With r2SCAN, we obtain for FeCo2SnN (#123) a Co–N nearest-neighbor distance of 1.92 Å, a Fe–N nearest-neighbor distance of 1.94 Å and a Fe–Sn nearest-neighbor distance of 2.72 Å.
With r2SCAN, we obtain for HfZrBi (P4/nmm) a minimum Hf–Hf interatomic distance of 2.92 Å and a Zr–Bi nearest-neighbor distance of 3.00 Å.
Calculations on (C8H12N2)(C2H2O4) (#2) with r2SCAN+rVV10 yield a H–O nearest-neighbor distance of 1.03 Å, a C–H nearest-neighbor distance of 1.09 Å, a C–O nearest-neighbor distance of 1.21 Å and a C–N nearest-neighbor distance of 1.34 Å.
With r2SCAN+rVV10, we obtain for Nd3CuGeSe7 (P63) a Ge–Se nearest-neighbor distance of 2.32 Å, a Cu–Se nearest-neighbor distance of 2.37 Å and a Nd–Se nearest-neighbor distance of 2.93 Å.
Calculations on AcHgIO6 (#149) with r2SCAN yield an I–O nearest-neighbor distance of 1.89 Å, a Hg–O nearest-neighbor distance of 2.35 Å and an Ac–O nearest-neighbor distance of 2.54 Å.
Calculations on LaGaGe2O7 (#14) with r2SCAN yield a Ge–O nearest-neighbor distance of 1.71 Å, a Ga–O nearest-neighbor distance of 1.85 Å and a La–O nearest-neighbor distance of 2.40 Å.
With r2SCAN, we obtain for TlBa2O3Br (P4/nmm) a Tl–O nearest-neighbor distance of 2.18 Å, a Ba–O nearest-neighbor distance of 2.48 Å and a Ba–Br nearest-neighbor distance of 3.35 Å.
With r2SCAN, we obtain for Cs3NdCr3O12 (C2/c) a Cr–O nearest-neighbor distance of 1.61 Å, a Nd–O nearest-neighbor distance of 2.38 Å and a Cs–O nearest-neighbor distance of 3.00 Å.
With r2SCAN, we obtain for Ca2Rh5Ga2Si (#127) a Rh–Ga nearest-neighbor distance of 2.44 Å, a Rh–Si nearest-neighbor distance of 2.54 Å and a Ca–Ga nearest-neighbor distance of 2.83 Å.
With r2SCAN, we obtain for RbFeOsP2 (#119) a Fe–P nearest-neighbor distance of 2.31 Å, an Os–P nearest-neighbor distance of 2.31 Å and a Rb–P nearest-neighbor distance of 3.49 Å.
With r2SCAN, we obtain for BaPd2S3 (#92) a Pd–S nearest-neighbor distance of 2.30 Å and a Ba–S nearest-neighbor distance of 3.17 Å.
With r2SCAN, we obtain for LiBe2AsH2 (P21/m) a Be–H nearest-neighbor distance of 1.48 Å, a Li–H nearest-neighbor distance of 2.15 Å and a Be–As nearest-neighbor distance of 2.26 Å.
With r2SCAN+U, we obtain for Li3Cr2(CO3)2(PO4)2 (#1) a C–O nearest-neighbor distance of 1.22 Å, a P–O nearest-neighbor distance of 1.52 Å, a Cr–O nearest-neighbor distance of 1.87 Å and a Li–O nearest-neighbor distance of 1.88 Å.
With r2SCAN+rVV10, we obtain for Tm5Bi3 (#62) a Tm–Bi nearest-neighbor distance of 3.01 Å.
With r2SCAN+rVV10, we obtain for Cs3Ag2PuCl9 (#164) an Ag–Cl nearest-neighbor distance of 2.58 Å, a Pu–Cl nearest-neighbor distance of 2.62 Å and a Cs–Cl nearest-neighbor distance of 3.52 Å.
Calculations on TlAgZrCl6 (#163) with r2SCAN+rVV10 yield a Zr–Cl nearest-neighbor distance of 2.48 Å, an Ag–Cl nearest-neighbor distance of 2.74 Å and a Tl–Cl nearest-neighbor distance of 3.13 Å.
With r2SCAN+rVV10, we obtain for SbCl3F6 (#64) a Sb–F nearest-neighbor distance of 1.88 Å and a minimum Cl–Cl interatomic distance of 1.99 Å.
With r2SCAN, we obtain for LaAu2GaAl4 (#129) an Au–Ga nearest-neighbor distance of 2.54 Å, an Au–Al nearest-neighbor distance of 2.57 Å and a La–Ga nearest-neighbor distance of 3.30 Å.
Calculations on CuRuO3F (P-1) with r2SCAN yield a Ru–O nearest-neighbor distance of 1.78 Å, a Cu–O nearest-neighbor distance of 1.85 Å and a Cu–F nearest-neighbor distance of 1.98 Å.
With r2SCAN, we obtain for Y4Cu5Zn3 (Pm) a minimum Cu–Cu interatomic distance of 2.50 Å, a Cu–Zn nearest-neighbor distance of 2.50 Å and an Y–Cu nearest-neighbor distance of 2.88 Å.
Calculations on RbIn2PuBr6 (#146) with r2SCAN+U yield a Pu–Br nearest-neighbor distance of 2.88 Å, an In–Br nearest-neighbor distance of 3.23 Å and a Rb–Br nearest-neighbor distance of 3.36 Å.
With r2SCAN, we obtain for Fe19GaN5 (#83) a Fe–N nearest-neighbor distance of 1.90 Å, a minimum Fe–Fe interatomic distance of 2.66 Å and a Fe–Ga nearest-neighbor distance of 2.68 Å.
Calculations on CsIn2Sn2Cl7 (#44) with r2SCAN+rVV10 yield a Sn–Cl nearest-neighbor distance of 2.54 Å, an In–Cl nearest-neighbor distance of 2.82 Å and a Cs–Cl nearest-neighbor distance of 3.54 Å.
With r2SCAN, we obtain for Co5Pt6Cu (#65) a minimum Co–Co interatomic distance of 2.58 Å, a Co–Pt nearest-neighbor distance of 2.62 Å and a Pt–Cu nearest-neighbor distance of 2.62 Å.
Calculations on Zr2B3 (#63) with r2SCAN yield a minimum B–B interatomic distance of 1.84 Å and a Zr–B nearest-neighbor distance of 2.54 Å.
With r2SCAN, we obtain for Sr3AlSbO7 (I4mm) an Al–O nearest-neighbor distance of 1.86 Å, a Sb–O nearest-neighbor distance of 1.91 Å and a Sr–O nearest-neighbor distance of 2.35 Å.
Calculations on TiPd12Sb3 (P4/mmm) with r2SCAN yield a minimum Pd–Pd interatomic distance of 2.73 Å, a Ti–Pd nearest-neighbor distance of 2.73 Å and a Pd–Sb nearest-neighbor distance of 2.82 Å.
Calculations on Sr5Au2Ga (#140) with r2SCAN yield a minimum Au–Au interatomic distance of 2.93 Å, a Sr–Au nearest-neighbor distance of 3.27 Å and a Sr–Ga nearest-neighbor distance of 3.53 Å.
With r2SCAN+rVV10, we obtain for Cs2KTaTe4 (#121) a Ta–Te nearest-neighbor distance of 2.62 Å, a K–Te nearest-neighbor distance of 3.43 Å and a Cs–Te nearest-neighbor distance of 3.73 Å.
With r2SCAN+rVV10, we obtain for RbH2SeI (#51) a H–Se nearest-neighbor distance of 1.48 Å, a H–I nearest-neighbor distance of 2.74 Å and a Rb–I nearest-neighbor distance of 3.66 Å.
With r2SCAN, we obtain for Sr2AgGe2Si (Fmmm) a Ge–Si nearest-neighbor distance of 2.42 Å, an Ag–Si nearest-neighbor distance of 2.48 Å, a Sr–Si nearest-neighbor distance of 3.34 Å and a Sr–Ag nearest-neighbor distance of 3.37 Å.
With r2SCAN+rVV10, we obtain for RbKNiH6 (P3m1) a Ni–H nearest-neighbor distance of 1.50 Å, a K–H nearest-neighbor distance of 2.74 Å and a Rb–H nearest-neighbor distance of 2.82 Å.